DFT results

At the HSE06+D3 level, Rb2Cu2TiS4 in P42/mcm shows a unit cell volume (Z = 2) of 392.0 Å³.
At the DFT-LDA level, hcp elemental magnesium in P63/mmc shows a conventional cell volume of 43.00 Å³ and a number of atoms in the cell of 2.
According to DFT (r2SCAN), MnNi4Ga3 in P4/mmm has a unit cell volume (Z = 1) of 95.92 Å³.
According to SCAN, TiTa2Ge2 in P4/mbm has a volume of the conventional unit cell of 160.1 Å³, a number of formula units Z of 2 and a volume per atom of 16.01 Å³.
According to PET-OMat-S (machine-learned potential), Ba3PtAu2Sb3 in R32 has a volume of the conventional unit cell (hexagonal axes) of 851.0 Å³, a number of formula units Z of 3 and a volume per atom of 31.52 Å³.
At the r2SCAN+rVV10 level, lead monoselenide in P63mc shows a unit cell volume (8 atoms) of 255.9 Å³.
According to DFT (r2SCAN), Ce2NiGe3 in P6/mmm has a volume of the conventional unit cell (12 atoms) of 255.5 Å³.
According to HSE06+D3(BJ), CdI2-type palladium ditelluride has a cell volume of 68.37 Å³ and a number of atoms in the cell of 3.